PET-OMat-S+D3(BJ) (machine-learned potential) predicts that Ca2CdI6 (#162) has a unit cell volume of 343.8 Å³ and a number of formula units Z of 1.
PET-OMat-S (machine-learned potential) predicts that TaNbMo12 (#148) has a unit cell volume (hexagonal axes) of 676.4 Å³, a number of formula units Z of 3 and a volume per atom of 16.10 Å³.
PBE predicts that Ag (Fm-3m) has a unit cell volume of 71.40 Å³ and a number of atoms in the cell of 4.
PBEsol gives HfTiZn4Al6 (#121) a unit cell volume of 396.6 Å³ and a number of atoms in the cell of 24.
r2SCAN+SOC predicts that Cd4S3Se (#139) has a unit cell volume (16 atoms) of 335.1 Å³.
SOGGA gives MgScAu2 (Fm-3m) a cell volume of 285.6 Å³, a number of atoms in the cell of 16 and a volume per atom of 17.85 Å³.
EAM (force field) gives Au2Al (#225) a unit cell volume of 224.5 Å³ and a number of atoms in the cell of 12.
HSE06 gives beta-hafnium nitride bromide a cell volume (hexagonal axes) of 365.0 Å³ and a number of formula units Z of 6.
PBEsol gives SiSn (#9) a unit cell volume of 634.1 Å³ and a number of formula units Z of 12.
PET-MAD-S 1.6 (machine-learned potential) gives Cd3Cu5 (Pmm2) a unit cell volume of 119.9 Å³ and a number of formula units Z of 1.
LDA gives Ti3SnN (#63) a conventional cell volume of 284.6 Å³ and a number of atoms in the cell of 20.
PBEsol gives CoPd3Ni8 (#12) a cell volume V (Z = 2) of 277.3 Å³.